Simulation summary

Crystal, Method, Remark, "κ_min (Cahill-Pohl, 300 K) [W m-1 K-1]", High-temperature limit of the Cahill-Pohl minimum thermal conductivity [W m-1 K-1], Longitudinal wave velocity [km/s], Transverse speed of sound [km/s]
"a-Ge–Sb–Se–S (10 at.% Ge, 28 at.% Sb, 52 at.% Se and 10 at.% S)", r²SCAN+rVV10, a learned potential made the glass; its conductivities tend to be high, 0.26, 0.26, 2.19, 1.18
"amorphous hafnium zirconium titanium oxide (Zr/(Hf+Zr+Ti) = 0.4, Ti/(Hf+Zr+Ti) = 0.13)", r²SCAN+rVV10, a learned potential made the glass, 1.0, 1.2, 5.36, 2.79
a-Ta0.4Al0.31Hf0.29Ox, r²SCAN+rVV10, a learned potential made the glass, 0.93, 1.0, 4.83, 2.62
"a-Ga–Te–Se (28 at.% Ga, 66 at.% Te and 6 at.% Se)", r²SCAN+rVV10, a learned potential made the glass; its conductivities tend to be high, 0.26, 0.27, 2.39, 1.31
"a-Y-Hf-Zr-O-N (cation ratio Y:Hf:Zr = 39:31:30, N/(N+O) = 0.29)", r²SCAN+rVV10, a learned potential made the glass, 0.94, 1.1, 5.35, 2.76
a-TiLaOx (Ti:La = 82:18), r²SCAN+rVV10, a learned potential made the glass, 1.1, 1.3, 6.19, 3.18
amorphous Hf67Sr33 oxide, r²SCAN+rVV10, a learned potential made the glass, 0.78, 0.85, 4.35, 2.30
a-Ta0.54Hf0.25Zr0.21Ox, r²SCAN+rVV10, a learned potential made the glass, 0.83, 0.90, 4.40, 2.31
a-Hf0.49Zr0.29Al0.22Ox, r²SCAN+rVV10, a learned potential made the glass, 1.0, 1.2, 5.32, 2.78
a-Si0.54Al0.28Ge0.18Ox, r²SCAN+rVV10, a learned potential made the glass, 1.0, 1.2, 5.60, 3.25
"a-Si0.24C0.76:H (25 at.% H, mass density 2.700 g cm⁻³)", r²SCAN+rVV10, a learned potential made the glass; the glass is under strong stress, 1.9, 3.5, 11.2, 6.35
amorphous Ga29Sb18Se29S24, r²SCAN+rVV10, a learned potential made the glass; its conductivities tend to be high, 0.41, 0.42, 3.18, 1.77
a-P–Se (9 at.% P and 91 at.% Se), r²SCAN+rVV10, a learned potential made the glass; its conductivities tend to be high, 0.24, 0.25, 2.06, 1.12
"a-Si:H (24 at.% H, mass density 2.041 g cm⁻³)", r²SCAN+rVV10, a learned potential made the glass, 1.0, 1.2, 6.89, 4.01